First-principles data

DFT-r2SCAN run on ZrSi₂ in I4/mmm, No. 139 finished: volume of the unit cell = 98.29 Å³, number of formula units Z = 2
BLYP run on hexagonal Na₃Sb finished: volume of the unit cell (Z = 2) = 244.9 Å³, volume per atom = 30.61 Å³